The Mg_Sc defect in Al7ScN8 [No. 8] (growth conditions giving the lowest defect formation energy) was studied in r2SCAN with HSE06 band edges (remark: further charges may be stable), where its formation energy for EF in the middle of the band gap equals -0.67 eV.

La vacancy in H-type La2Si2O7 [P-1] (site 2i at 0.24 0.72 0.35, in the growth that favours it most) was studied in r2SCAN with HSE06 band edges (remark: further charges may be stable), where its formation energy for EF in the middle of the band gap equals 0.72 eV.

Within r2SCAN+rVV10 with HSE06 band edges, the V_S defect in Cd5SeS4 [No. 160] (3a site, fractional coordinates 0, 0, 0.25, growth limit where the defect forms most readily) (remark: further charges may be stable) is found to have a formation energy for EF in the middle of the band gap of 1.28 eV.

Within r2SCAN with HSE06 band edges, Be on B's site in gamma-BiB3O6 [P21/c] (site 4e at 0.32 0.66 0.79, in the growth that favours it most) (remark: further charges may be stable) is found to have a formation energy for EF in the middle of the band gap of 0.19 eV.

Within r2SCAN with HSE06 band edges, the Li_Mg defect in Zn2MgN2 [No. 164] (Δμ from equilibrium with the host's decomposition products) is found to have a formation energy for EF in the middle of the band gap of 0.48 eV.

Within r2SCAN with HSE06 band edges, the Mg_Na defect in Sn2Na3ClF6 [No. 167] (Wyckoff position 6b at (0, 0, 0), most favourable chemical potential limit for the defect) is found to have a formation energy for EF in the middle of the band gap of 0.36 eV.

Within r2SCAN+rVV10 with HSE06 band edges, Ba on K's site in KTbS2 [R-3m] (in the growth that favours it most) is found to have a formation energy for EF in the middle of the band gap of -1.00 eV.

O on Sb's site in ZnAlSbTe [R3m] (in the growth that favours it most) was studied in r2SCAN+rVV10 with HSE06 band edges, where its formation energy for EF in the middle of the band gap equals 3.06 eV.

Within r2SCAN with HSE06 band edges, the O_i defect in Ta2Ca4O9 [No. 14] (growth conditions giving the lowest defect formation energy) (remark: further charges may be stable) is found to have a formation energy for EF in the middle of the band gap of 2.26 eV.

Within r2SCAN+rVV10 with HSE06 band edges, the Si_Al defect in Al2CaTe4 [No. 125] (2c position, (x, y, z) = (0.75, 0.25, 0), growth chemical potentials minimizing the defect's E_form) is found to have a formation energy for EF in the middle of the band gap of 0.48 eV.

Within r2SCAN+rVV10 with HSE06 band edges, the P_i defect in In2Sr3P4 [No. 58] (growth conditions giving the lowest defect formation energy) is found to have a formation energy for EF in the middle of the band gap of 1.55 eV.

The H_i defect in antifluorite Be2C (growth conditions giving the lowest defect formation energy) was studied in r2SCAN with HSE06 band edges, where its formation energy for EF in the middle of the band gap equals 3.12 eV.

The B_Si defect in Si5O25P6 [No. 148] (6c position, (x, y, z) = (0, 0, 0.43), growth chemical potentials minimizing the defect's E_form) was studied in r2SCAN with HSE06 band edges (remark: further charges may be stable), where its formation energy for EF in the middle of the band gap equals -0.20 eV.

Within r2SCAN+rVV10 with HSE06 band edges, the Se_Ge defect in Ba2GeTe2Se2 [No. 11] (growth conditions giving the lowest defect formation energy) (remark: further charges may be stable) is found to have a formation energy for EF in the middle of the band gap of 1.93 eV.

The Ge_Te defect in Ga2GeTe [No. 122] (growth conditions giving the lowest defect formation energy) was studied in r2SCAN+rVV10 with HSE06 band edges (remark: further charges may be stable), where its formation energy for EF in the middle of the band gap equals 0.20 eV.

The Cl_Se defect in OsSbSe [No. 14] (growth conditions giving the lowest defect formation energy) was studied in r2SCAN with HSE06 band edges, where its formation energy for EF in the middle of the band gap equals 1.97 eV.

The H_i defect in WO3 [No. 60] (growth conditions giving the lowest defect formation energy) was studied in r2SCAN with HSE06 band edges, where its formation energy for EF in the middle of the band gap equals -1.04 eV.

The As_Se defect in SmNaSe2 [No. 166] (growth conditions giving the lowest defect formation energy) was studied in r2SCAN+rVV10 with HSE06 band edges, where its formation energy for EF in the middle of the band gap equals 0.96 eV.

The N_Te defect in Cd3Te2Se [No. 9] (4a site, fractional coordinates 0.38, 0.25, 0.64, growth limit where the defect forms most readily) was studied in r2SCAN+rVV10 with HSE06 band edges, where its formation energy for EF in the middle of the band gap equals 2.91 eV.

Within r2SCAN with HSE06 band edges, the Bi_Ca defect in VBiCa2O6 [No. 36] (growth conditions giving the lowest defect formation energy) is found to have a formation energy for EF in the middle of the band gap of 0.30 eV.

Within r2SCAN with HSE06 band edges, the V_Zn defect in Sn2Zn2As3N [No. 5] (Δμ from equilibrium with the host's decomposition products) (remark: further charges may be stable) is found to have a formation energy for EF in the middle of the band gap of 2.27 eV.

Within r2SCAN+rVV10 with HSE06 band edges, the Zn_In defect in In2Se3 [No. 44] (growth conditions giving the lowest defect formation energy) (remark: further charges may be stable) is found to have a formation energy for EF in the middle of the band gap of 0.59 eV.

The N_O defect in MgSr2TeO6 [No. 12] (Wyckoff 8j, (x, y, z) = (0.02, 0.26, 0.28), defect E_f minimized over growth conditions) was studied in r2SCAN with HSE06 band edges, where its formation energy for EF in the middle of the band gap equals 3.76 eV.

Within r2SCAN with HSE06 band edges, interstitial H in orthorhombic Ca2Si [Pnma] (in the growth that favours it most) is found to have a formation energy for EF in the middle of the band gap of 0.84 eV.